Calculated properties

(1 1 1) ScTiFe$_{4}$ surface (F$\bar{4}$3m), Sc-terminated, with 3 Fe beneath by DFT (r2SCAN) -> work function 2.53 eV
Cd$_{2}$ZnHgS$_{4}$ (Pm), 1 + 1 superlattice by DFT (r2SCAN) -> hole effective mass m$_{h}$* harmonically averaged over directions 0.299 m0
SrBiBS$_{4}$ (C2/m), +2.4% biaxial strain in the (100) plane by DFT-PBEsol -> theoretical bandgap 1.49 eV
CaMg3Se4 (Pm-3m) by WC -> heat of formation -1.43 eV/atom
Cd3Si2As2Te4 (I-42d) by r2SCAN+rVV10 -> heat of formation -0.27 eV/atom
ordered Hf$_{0.5}$Ti$_{0.5}$O$_{2}$ (P1), at 300 K by DFT (r2SCAN) -> third- to second-order force ratio F$_{3}$/F$_{2}$ in percent at classical thermal displacements 14, four-phonon share of heat-carrying phonon scattering in per cent 4, 100 × κ$_{C}$/(κ$_{P}$ + κ$_{C}$) 17
Rh$_{3}$Zn$_{2}$Ga (P$\bar{3}$m1) by DFT (r2SCAN) -> interband part of Im ε(ω) at a photon energy of 0.5 eV 24, interband part of Im ε(ω) at a photon energy of 0.75 eV 15, interband part of Im ε(ω) at a photon energy of 1 eV 13, interband part of Im ε(ω) at a photon energy of 1.25 eV 12, interband part of Im ε(ω) at a photon energy of 1.5 eV 12, interband part of Im ε(ω) at a photon energy of 2 eV 14
Ti$_{2}$O$_{3}$ (Cm) by hybrid DFT (HSE06) -> largest unsigned sphere-projected magnetic moment among titanium sites 0.67 μ_B